Computed values

When Sr4Ru6O18Cl in I23 is calculated with r²SCAN, the bulk modulus B0 is 90 GPa.

We ran r2SCAN+U on Ba2CoRuO6 in No. 12 and found that its bulk modulus B0 is 123 GPa.

We ran r²SCAN on hexagonal promethium(III) oxide and found that its bulk modulus B0 is 140 GPa.

We ran r²SCAN on CaLaZn4 in Immm and found that its bulk modulus B0 is 53 GPa.

We ran PBEsol on Zr3Sc3Ru2Pt4 in No. 139 and found that its bulk modulus B0 is 171 GPa.

We ran r²SCAN on Ti3W2MoB4 in No. 38 and found that its bulk modulus B0 is 267 GPa.

We ran SevenNet-0 (machine-learned potential) on Cr2Ge2STe3 in No. 160 (remark: doubtful: it relaxed to a cell whose proportions differ from the given one's by over 8%) and found that its bulk modulus B0 is 63 GPa.

We ran r²SCAN on AgTeO3 in No. 14 and found that its bulk modulus B0 is 70 GPa.